Simulation summary

- Hf₃Zr₃NbN₈ [R-3m], Pb-for-Zr substitution, 1 of 6 replaced: GGA-PBEsol a-axis lattice constant 6.359 Å, lattice parameter c 15.86 Å, average of the 6 shortest interatomic distances from the doping site 2.449 Å, volume change per atom 3.231 %
- LiYCu₄ [F-43m]: r2SCAN-L DOS within ~0.2 eV of E_F 0.646 states/eV per atom